First-principles data

RuB, (11-20) film, about 7 Å thick by hybrid DFT (HSE06) → computed bandgap energy 0.0 eV
Ga₂Al₄N₃As₃ in Cm, No. 8 by HISS (remark: doubtful) → computed bandgap energy 0.5 eV